First-principles data

At the r2SCAN level, RbHg2InF8 (P-1) shows an energy above the hull (EAH) of 64 meV per atom, an E_coh of 3.14 eV/atom, a ρ_calc of 6.17 g/cm^3 and an energy of formation including the spin-orbit interaction of -2.201 eV/atom.
According to r2SCAN, RbAgMoO4 (P21/m) has an energy above the hull (EAH) of 33 meV per atom, an E_coh of 4.71 eV/atom and a ρ_calc of 4.33 g/cm^3.
At the r2SCAN+rVV10 level, Gd2SnI2 (P-3m1) shows an energy above the hull (EAH) of 0.0 meV per atom, an E_coh of 4.27 eV/atom, a ρ_calc of 6.34 g/cm^3 and an energy of formation including the spin-orbit interaction of -1.268 eV/atom.
According to r2SCAN, Cs2IrAgH6 (P-3m1) has an energy above the hull (EAH) of 7 meV per atom, an E_coh of 2.88 eV/atom, a ρ_calc of 5.24 g/cm^3 and an energy of formation including the spin-orbit interaction of -0.346 eV/atom.
At the r2SCAN level, Sc4TiO4Se4 (C2/m) shows an energy above the hull (EAH) of 47 meV per atom, an E_coh of 5.99 eV/atom and a ρ_calc of 4.70 g/cm^3.
At the r2SCAN+U level, CuSc2B4O10 (P21/c) shows an energy above the hull (EAH) of 10 meV per atom and a ρ_calc of 4.16 g/cm^3.
At the r2SCAN+U level, Sr14Fe14O39 (P1) shows an energy above the hull (EAH) of 18 meV per atom and a ρ_calc of 5.35 g/cm^3.
According to r2SCAN+rVV10, N2H4·H2O (P3121) has an energy above the hull (EAH) of 141 meV per atom, an E_coh of 3.38 eV/atom and a ρ_calc of 1.19 g/cm^3.
According to r2SCAN, BiIrS (P21/c) has an energy above the hull (EAH) of 31 meV per atom, an E_coh of 4.43 eV/atom, a ρ_calc of 11.71 g/cm^3 and an energy of formation including the spin-orbit interaction of -0.274 eV/atom. When BiIrS (pyrite type, P213) is measured, the density is 12.41 g/cm³ (298 K, ordered, X-ray density).
At the r2SCAN+rVV10 level, K2Ba3I8 (C2/m) shows an energy above the hull (EAH) of 97 meV per atom, an E_coh of 3.42 eV/atom, a ρ_calc of 3.58 g/cm^3 and an energy of formation including the spin-orbit interaction of -1.858 eV/atom.
At the r2SCAN level, Rb2Cu2ThS4 (C2/m) shows an energy above the hull (EAH) of 5 meV per atom, an E_coh of 4.43 eV/atom, a ρ_calc of 4.97 g/cm^3 and an energy of formation including the spin-orbit interaction of -1.420 eV/atom.
According to r2SCAN+rVV10, BaSrGeSe4 (P21/m) has an energy above the hull (EAH) of 0.0 meV per atom, an E_coh of 4.28 eV/atom and a ρ_calc of 4.93 g/cm^3.
According to r2SCAN+rVV10, NaLi2SbCl8 (P-1) has an energy above the hull (EAH) of 69 meV per atom, an E_coh of 2.95 eV/atom, a ρ_calc of 2.46 g/cm^3 and an energy of formation including the spin-orbit interaction of -1.477 eV/atom.
At the r2SCAN level, Ba2CaTc2N6 (C2/m) shows an energy above the hull (EAH) of 0.0 meV per atom, an E_coh of 5.07 eV/atom and a ρ_calc of 4.92 g/cm^3.
At the r2SCAN+rVV10 level, RbLa2AgTe4 (Cmcm) shows an energy above the hull (EAH) of 4 meV per atom, an E_coh of 4.29 eV/atom, a ρ_calc of 5.65 g/cm^3 and an energy of formation including the spin-orbit interaction of -1.478 eV/atom.
According to r2SCAN+rVV10, Ba2ZnCoO2Te2 (P3m1) has an energy above the hull (EAH) of 59 meV per atom, an E_coh of 4.46 eV/atom, a ρ_calc of 5.68 g/cm^3 and an energy of formation including the spin-orbit interaction of -1.723 eV/atom.
According to r2SCAN+U, Na2CoFeF8 (Cmmm) has an energy above the hull (EAH) of 24 meV per atom and a ρ_calc of 3.41 g/cm^3.
According to r2SCAN+U, MgNi2O4 (P-1) has an energy above the hull (EAH) of 125 meV per atom and a ρ_calc of 4.95 g/cm^3.
According to r2SCAN, Na6H5Cl (C2/m) has an energy above the hull (EAH) of 30 meV per atom, an E_coh of 2.18 eV/atom and a ρ_calc of 1.58 g/cm^3.
At the r2SCAN+rVV10 level, C14H10BrN3 (Cc) shows an energy above the hull (EAH) of 311 meV per atom, an E_coh of 5.18 eV/atom and a ρ_calc of 1.66 g/cm^3.
According to r2SCAN, Fr2Li2GeO4 (P-1) has an energy above the hull (EAH) of 0.0 meV per atom, a ρ_calc of 6.23 g/cm^3 and an energy of formation including the spin-orbit interaction of -1.926 eV/atom.
According to r2SCAN, NpCm2N4 (Pbam) has an energy above the hull (EAH) of 0.0 meV per atom, an E_coh of 6.00 eV/atom, a ρ_calc of 12.63 g/cm^3, a net magnetisation of 15 μB per formula unit and an energy of formation including the spin-orbit interaction of -1.585 eV/atom.
At the r2SCAN+rVV10 level, C10H10F6N2Ti (Ibam) shows an energy above the hull (EAH) of 176 meV per atom, an E_coh of 5.07 eV/atom and a ρ_calc of 2.00 g/cm^3.
At the r2SCAN+rVV10 level, Y6CoBr10 (P-1) shows an energy above the hull (EAH) of 0.0 meV per atom, an E_coh of 4.48 eV/atom and a ρ_calc of 4.51 g/cm^3.